Calculated properties

We ran r2SCAN, from the Fermi surface on In1 Rh3 Y2 (R-3m, No. 166) and found that its mean intraband plasma frequency is 3.78 eV.

We ran r2SCAN+rVV10, from the Fermi surface on B6 Nb2 Ta1 (P6/mmm, No. 191) and found that its mean intraband plasma frequency is 8.24 eV.

We ran r2SCAN, from the Fermi surface on ScZr2Pd (Cmcm) and found that its mean intraband plasma frequency is 2.87 eV.

When MgAg4Cd3 (Im-3m) is calculated with r2SCAN, from the Fermi surface, the mean intraband plasma frequency is 8.50 eV.

When BaPdSn (P21/c) is calculated with r2SCAN, from the Fermi surface, the mean intraband plasma frequency is 1.99 eV.